1. ScAl₂ in P6₃/mmc, #194: r2SCAN (remark: metallic, and in good metals electrons carry most of the heat) κel at 300 K from the Wiedemann–Franz relation 45 W/(m·K), ratio of bulk to shear moduli (K/G) 1.29, speed of longitudinal sound waves 7.96 km/s, shear sound velocity 4.91 km/s, average sound speed v_avg 5.42 km/s, Debye temperature θD 616 K, minimum lattice thermal conductivity κ_min 1.4 W/(m·K)
2. PmBiPa2O8 in Pmmm: r2SCAN me*[010] 1.3 m_e, electron effective mass along the a axis 1.5 m_e, electron effective mass along c 1.6 m_e
3. CsHgBr₃ in P3₁21, #152: r2SCAN+rVV10 and r2SCAN elastic constant C11 22.2 GPa, elastic constant C12 10.1 GPa, elastic constant C13 11.2 GPa, elastic constant C33 32.1 GPa, elastic constant C44 2.9 GPa, elastic constant C14 2.0 GPa
4. SnTeSe₃ in P6₃mc, #186: r2SCAN+rVV10 imaginary dielectric function ε2 (interband only) at 0.5 eV 21, imaginary dielectric function ε2 (interband only) at 0.75 eV 28, imaginary dielectric function ε2 (interband only) at 1 eV 27, imaginary dielectric function ε2 (interband only) at 1.25 eV 25, imaginary dielectric function ε2 (interband only) at 1.5 eV 30, imaginary dielectric function ε2 (interband only) at 2 eV 29